According to r2SCAN+D4, BiTeCl (space group P3m1) has a volume of the conventional unit cell of 100.4 Å³ and a number of formula units Z of 1.
According to hybrid DFT (HSE06), IrPtCuGa (space group F-43m) has a volume of the conventional unit cell (16 atoms) of 217.2 Å³.
At the DFT (PBE) level, ordered In<sub>0.5</sub>Ga<sub>0.5</sub> (space group Pm-3m) shows a volume of the conventional unit cell of 46.64 Å³ and a number of atoms in the cell of 2.
According to DFT (PBEsol), Sc4In3GaN8 (space group Pm) has a volume of the conventional unit cell of 184.3 Å³ and a number of formula units Z of 1.
According to DFT (PBEsol), ScSiGe (space group Cmcm) has a volume of the conventional unit cell of 205.8 Å³, a number of atoms in the cell of 12 and a volume per atom of 17.15 Å³.
According to DFT (r2SCAN), PbZn4Te2Se3 (space group Cm) has a volume of the conventional unit cell of 548.5 Å³ and a number of formula units Z of 2.
According to DFT (PBE), MnSn<sub>2</sub>O<sub>6</sub> (space group P4<sub>2</sub>/mnm) has a volume of the conventional unit cell of 207.4 Å³ and a number of atoms in the cell of 18.
At the DFT (r2SCAN) level, Ag<sub>3</sub>Au<sub>2</sub>Ga<sub>5</sub>O<sub>10</sub> (space group R3m) shows a volume of the conventional unit cell (hexagonal axes, Z = 3) of 719.4 Å³.
According to DFT (PBEsol), Cu<sub>2</sub>SiSe<sub>2</sub>S (space group Cmc2<sub>1</sub>) has a volume of the conventional unit cell (Z = 4) of 461.4 Å³ and a volume per atom of 19.23 Å³.
According to DFT (PBE), ZnGePAs (space group R3m) has a volume of the conventional unit cell (hexagonal axes) of 267.3 Å³ and a number of formula units Z of 3.
According to r2SCAN+U, Ni<sub>2</sub>CoMn<sub>3</sub>(PO<sub>4</sub>)<sub>6</sub> (space group P1) has a volume of the conventional unit cell (Z = 1) of 415.8 Å³ and a volume per atom of 11.55 Å³.
According to r2SCAN+D3(BJ), Zr<sub>2</sub>Si (space group I4/mmm) has a volume of the conventional unit cell of 230.2 Å³, a number of formula units Z of 4 and a volume per atom of 19.19 Å³.
According to r2SCAN+SOC, ScPt<sub>6</sub>Al (space group P4/mmm) has a volume of the conventional unit cell of 121.6 Å³ and a number of atoms in the cell of 8.
According to DFT (r2SCAN), LiNbO3-type TiFeO<sub>3</sub> has a volume of the conventional unit cell (hexagonal axes, Z = 6) of 307.6 Å³ and a volume per atom of 10.25 Å³.
According to DFT (r2SCAN), Ni<sub>3</sub>Pt<sub>7</sub>B (space group Cmcm) has a volume of the conventional unit cell (44 atoms) of 599.7 Å³.
According to r2SCAN+D4, SiH<sub>2</sub>(NH<sub>2</sub>)I (space group C2/m) has a volume of the conventional unit cell of 420.0 Å³ and a number of atoms in the cell of 28.
According to DFT (r2SCAN), AlN (space group F-43m) has a volume of the conventional unit cell of 83.30 Å³, a number of atoms in the cell of 8 and a volume per atom of 10.41 Å³.
According to DFT (r2SCAN), Mo<sub>3</sub>W<sub>2</sub>Ru (space group P4/mmm) has a volume of the conventional unit cell of 92.84 Å³ and a number of formula units Z of 1.
At the HSEsol level, CsLuCdTe3 (space group Cmcm) shows a volume of the conventional unit cell of 862.6 Å³, a number of atoms in the cell of 24 and a volume per atom of 35.94 Å³.
At the DFT (r2SCAN) level, HgPb<sub>3</sub>S<sub>4</sub> (space group P-43m) shows a volume of the conventional unit cell (Z = 1) of 265.8 Å³ and a volume per atom of 33.22 Å³.
According to r2SCAN+rVV10, Be<sub>5</sub>ZnAs<sub>2</sub>Se<sub>3</sub> (space group C222<sub>1</sub>) has a volume of the conventional unit cell of 741.0 Å³, a number of formula units Z of 4 and a volume per atom of 16.84 Å³.
According to PET-OMat-S (machine-learned potential), Cr<sub>3</sub>Co<sub>4</sub>Sn<sub>2</sub> (space group P-3m1) (remark: not the ground state) has a volume of the conventional unit cell (Z = 1) of 121.2 Å³.
According to PET-OMAD-S (machine-learned potential), NaGaGeSeS3 (space group P1) has a volume of the conventional unit cell (7 atoms) of 173.4 Å³.
At the PET-OMat-S (machine-learned potential) level, VTe2 (space group P-3m1) shows a volume of the conventional unit cell (3 atoms) of 82.24 Å³.